With DFT-r2SCAN, we obtain for Hf$_{2}$Ta$_{2}$Al$_{3}$ (#191) a ΔE$_{hull}$ of 0.0 meV atom⁻¹, an atomisation energy per atom of 6.04 eV per atom, a total density of states (TDOS) at E$_{F}$ of 0.47 per eV per atom, a bare electronic specific heat coefficient γ of 7.77 mJ/(mol K²), a density of 10.7 g/cm^3 and an E$_{form}$ (SOC) of -0.414 eV per atom.

Calculations on Ti$_{3}$WMo$_{2}$B$_{4}$ (#38) (double counting: fixed, bands: pbesol, kelvin: 600) with PBEsol+DMFT at 600 K with a fixed double counting yield a magnetic-ion contribution to the states at the poorer edge of the DMFT gap (0 if there is no gap or a wide band sets it) of 0.00 % and an electronic heat capacity coefficient by DMFT of 6.32 mJ/(mol K²).